Calculated properties

Within DFT-HSE06, N incorporated on the O sublattice complexed with a vacancy on the O sublattice in B4 OZn is found to have a transition level above valence band (+2/+1) of 0.55 eV, a transition level below conduction band (+2/+1) of 1.98 eV, a transition level above valence band (+1/-1) of 2.12 eV and a transition level below conduction band (+1/-1) of 0.41 eV.
Within DFT-HSE06, Ge incorporated on the P sublattice in Fe₂MoP₁₂ (Pbcn) (site 8d at 0.17 0.02 0.8) is found to have a transition level above valence band (0/-1) of 0.24 eV and a transition level below conduction band (0/-1) of 0.40 eV.
Within r2SCAN with HSE06 band edges, Si incorporated on the B sublattice in BLi₃S₃ (Pnma) is found to have a transition level above valence band (+1/0) of 1.97 eV, a transition level below conduction band (+1/0) of 2.17 eV, a transition level above valence band (0/-1) of 2.84 eV and a transition level below conduction band (0/-1) of 1.29 eV.
K incorporated on the Ba sublattice in Ba₂GaTe₅Y (Cmc2₁) (site 4a at 0 0.13 0.36) was studied in DD-RSH-CAM (remark: further charges may be stable), where its transition level above valence band (+1/-1) equals 0.18 eV and its transition level below conduction band (+1/-1) equals 1.17 eV.
Within r2SCAN+rVV10 with HSE06 band edges, a vacancy on the K sublattice in GeK₂Se₃ (P1̄) (site 2i at 0.1 0.2 0.12) (remark: further charges may be stable) is found to have a transition level above valence band (0/-1) of 0.88 eV and a transition level below conduction band (0/-1) of 1.78 eV.
Al incorporated on the Mg sublattice in ordered Mg₀.₇₅Hg₀.₂₅Se (P4̄3m) was studied in r2SCAN+rVV10 with HSE06 band edges, where its transition level above valence band (+1/0) equals 2.30 eV and its transition level below conduction band (+1/0) equals 0.03 eV.
Se vacancy in wurtzite BeSe (P63mc) was studied in DFT-HSE06 (remark: further charges may be stable), where its transition level above valence band (+2/0) equals 1.73 eV, its transition level below conduction band (+2/0) equals 2.39 eV, its transition level above valence band (0/-2) equals 3.31 eV and its transition level below conduction band (0/-2) equals 0.81 eV.
A vacancy on the S sublattice in K₂S₂SeTh (C2/m) was studied in r2SCAN+rVV10 with HSE06 band edges (remark: further charges may be stable), where its transition level above valence band (+2/+1) equals 1.97 eV, its transition level below conduction band (+2/+1) equals 1.70 eV, its transition level above valence band (+1/0) equals 3.08 eV and its transition level below conduction band (+1/0) equals 0.58 eV.